DFT results

r2SCAN+rVV10 gives lead hexaselenohypodiphosphate in P2$_{1}$/c, No. 14 an electron occupation of the 6s subshell per lead atom of 2.0, a Pb 6s-band center vs. VBM (occupied states) of -7.03 eV, an electron occupation of the 6p subshell per lead atom of 1.5, an electron occupation of the 3p subshell per phosphorus atom of 3.0, an electron occupation of the 4p subshell per selenium atom of 4.4 and a Se 4p-band center vs. VBM (occupied states) of -2.14 eV.
r2SCAN+rVV10 gives Ca$_{3}$La$_{3}$YS$_{8}$ in R-3m, No. 166 an electron occupation of the 5d subshell per lanthanum atom of 2.0, an electron occupation of the 4f subshell per lanthanum atom of 0.2, a DOS-weighted average of E − E$_{F}$ over occupied La 4f states of -3.56 eV, an electron occupation of the 4d subshell per yttrium atom of 1.8, an electron occupation of the 3p subshell per sulfur atom of 4.9 and a DOS-weighted average of E − E$_{F}$ over occupied S 3p states of -4.22 eV.
r2SCAN gives La2MgAl2 in Cmmm an electron occupation of the 5d subshell per lanthanum atom of 2.5, a DOS-weighted average of E − E$_{F}$ over occupied La 5d states of -1.29 eV, an electron occupation of the 4f subshell per lanthanum atom of 0.1, a DOS-weighted average of E − E$_{F}$ over occupied La 4f states of -0.92 eV, an electron occupation of the 3p subshell per aluminum atom of 2.2 and a DOS-weighted average of E − E$_{F}$ over occupied Al 3p states of -1.83 eV.
r2SCAN gives Ti$_{2}$MoSn in Cmcm, No. 63 an electron occupation of the 3d subshell per titanium atom of 2.9, a DOS-weighted average of E − E$_{F}$ over occupied Ti 3d states of -1.70 eV, an electron occupation of the 4d subshell per molybdenum atom of 5.5, a DOS-weighted average of E − E$_{F}$ over occupied Mo 4d states of -1.91 eV, an electron occupation of the 5s subshell per tin atom of 1.3 and a DOS-weighted average of E − E$_{F}$ over occupied Sn 5s states of -8.43 eV.
r2SCAN gives rubidium pentahydrogen diphosphate in C2/c, No. 15 an electron occupation of the 4p subshell per rubidium atom of 6.0, a Rb 4p-band center vs. VBM (occupied states) of -7.75 eV, an electron occupation of the 1s subshell per hydrogen atom of 0.4, a H 1s-band center vs. VBM (occupied states) of -7.05 eV, an electron occupation of the 3p subshell per phosphorus atom of 1.1 and a P 3p-band center vs. VBM (occupied states) of -4.95 eV.
r2SCAN predicts that zinc-blende GaP in F-43m has an electron occupation of the 4s subshell per gallium atom of 1.0, a Ga 4s-band center vs. VBM (occupied states) of -7.20 eV, an electron occupation of the 4p subshell per gallium atom of 1.9, an electron occupation of the 3p subshell per phosphorus atom of 3.7 and a P 3p-band center vs. VBM (occupied states) of -3.08 eV.
r2SCAN predicts that Sr2CuAg3Sn4 in P-4m2 has an electron occupation of the 5p subshell per tin atom of 3.3 and a DOS-weighted average of E − E$_{F}$ over occupied Sn 5p states of -2.49 eV.
r2SCAN predicts that Rb$_{4}$CdSi$_{2}$O$_{7}$ in P-1, No. 2 has an electron occupation of the 4p subshell per rubidium atom of 6.0, a Rb 4p-band center vs. VBM (occupied states) of -9.68 eV, an electron occupation of the 4d subshell per cadmium atom of 9.9, a Cd 4d-band center vs. VBM (occupied states) of -7.34 eV, an electron occupation of the 3p subshell per silicon atom of 0.9 and a Si 3p-band center vs. VBM (occupied states) of -3.90 eV.
r2SCAN predicts that Ni$_{3}$PtGa$_{4}$ in R3, No. 146 has an electron occupation of the 3d subshell per nickel atom of 8.9, a DOS-weighted average of E − E$_{F}$ over occupied Ni 3d states of -1.84 eV, an electron occupation of the 5d subshell per platinum atom of 8.9, a DOS-weighted average of E − E$_{F}$ over occupied Pt 5d states of -4.10 eV, an electron occupation of the 4s subshell per gallium atom of 1.1 and a DOS-weighted average of E − E$_{F}$ over occupied Ga 4s states of -7.09 eV.
r2SCAN+rVV10 predicts that Tl2SeO3 in C2/m has an electron occupation of the 2p subshell per oxygen atom of 4.8 and an O 2p-band center vs. VBM (occupied states) of -3.12 eV.
r2SCAN gives Rh$_{4}$Zn$_{3}$Ga in P4/mmm, No. 123 an electron occupation of the 4d subshell per rhodium atom of 8.6, a DOS-weighted average of E − E$_{F}$ over occupied Rh 4d states of -2.12 eV, an electron occupation of the 3d subshell per zinc atom of 10, a DOS-weighted average of E − E$_{F}$ over occupied Zn 3d states of -6.82 eV, an electron occupation of the 4s subshell per gallium atom of 1.2 and a DOS-weighted average of E − E$_{F}$ over occupied Ga 4s states of -7.20 eV.
r2SCAN predicts that RaCuAmS$_{3}$ in Cmcm, No. 63 has an electron occupation of the 3d subshell per copper atom of 9.7, a DOS-weighted average of E − E$_{F}$ over occupied Cu 3d states of -2.22 eV, an electron occupation of the 6d subshell per americium atom of 2.1, an electron occupation of the 5f subshell per americium atom of 6.4, a DOS-weighted average of E − E$_{F}$ over occupied Am 5f states of -0.81 eV and an electron occupation of the 3p subshell per sulfur atom of 4.9.
r2SCAN+U predicts that FeZrSbO$_{6}$ in P312, No. 149 has an electron occupation of the 3d subshell per iron atom of 5.6, a Fe 3d-band center vs. VBM (occupied states) of -5.61 eV, an electron occupation of the 4d subshell per zirconium atom of 1.6, a Zr 4d-band center vs. VBM (occupied states) of -3.38 eV, an electron occupation of the 5s subshell per antimony atom of 0.7 and a Sb 5s-band center vs. VBM (occupied states) of -8.00 eV.
r2SCAN gives Ni$_{4}$PtGa$_{3}$ in Pmma, No. 51 an electron occupation of the 3d subshell per nickel atom of 8.9, a DOS-weighted average of E − E$_{F}$ over occupied Ni 3d states of -1.95 eV, an electron occupation of the 5d subshell per platinum atom of 9.0, a DOS-weighted average of E − E$_{F}$ over occupied Pt 5d states of -3.70 eV, an electron occupation of the 4s subshell per gallium atom of 1.1 and a DOS-weighted average of E − E$_{F}$ over occupied Ga 4s states of -7.69 eV.
r2SCAN predicts that HfZr$_{2}$Co$_{2}$ in P4/mbm, No. 127 has an electron occupation of the 5d subshell per hafnium atom of 3.0, a DOS-weighted average of E − E$_{F}$ over occupied Hf 5d states of -1.82 eV, an electron occupation of the 4d subshell per zirconium atom of 3.2, a DOS-weighted average of E − E$_{F}$ over occupied Zr 4d states of -2.07 eV, an electron occupation of the 3d subshell per cobalt atom of 7.8 and a DOS-weighted average of E − E$_{F}$ over occupied Co 3d states of -2.05 eV.
r2SCAN+rVV10 gives K2Pa2UTe6 in C2/m, #12 an electron occupation of the 3p subshell per potassium atom of 6.0, a DOS-weighted average of E − E$_{F}$ over occupied K 3p states of -15.09 eV, an electron occupation of the 6d subshell per protactinium atom of 2.5, an electron occupation of the 5f subshell per protactinium atom of 1.8, a DOS-weighted average of E − E$_{F}$ over occupied Pa 5f states of -0.92 eV and an electron occupation of the 6d subshell per uranium atom of 2.2.